First-principles data

Formula, Space group, Theory, γ_RPA [J/m2]
ScAsS, P4/nmm, "RPA on RPBE's orbitals, for r²SCAN+rVV10's lowest face", 0.80